{"compound": "monoclinic NiPdNbTe3", "space_group": "#11", "method": "r2SCAN+rVV10", "mean interband ε2 from 800 to 2500 nm": 14}
{"compound": "monoclinic Mg2PdSn2", "space_group": "#12", "method": "r2SCAN meta-GGA", "mean interband ε2 from 800 to 2500 nm": 31}
{"compound": "hexagonal barium vanadium sulfide", "space_group": "#194", "method": "r2SCAN meta-GGA", "mean interband ε2 from 800 to 2500 nm": 8.7}
{"compound": "monoclinic TiW3P4", "space_group": "#6", "method": "r2SCAN meta-GGA", "mean interband ε2 from 800 to 2500 nm": 33}
{"compound": "orthorhombic Pd6CuZn2", "space_group": "#69", "method": "r2SCAN meta-GGA", "mean interband ε2 from 800 to 2500 nm": 25}
{"compound": "tetragonal Y2Pd3AlGe4", "space_group": "#115", "method": "r2SCAN meta-GGA", "mean interband ε2 from 800 to 2500 nm": 30}
{"compound": "La2In3Sn3", "space_group": "Pmmm", "method": "r2SCAN meta-GGA", "mean interband ε2 from 800 to 2500 nm": 47}
{"compound": "tetragonal ScSnTe", "space_group": "#129", "method": "r2SCAN+rVV10", "mean interband ε2 from 800 to 2500 nm": 14}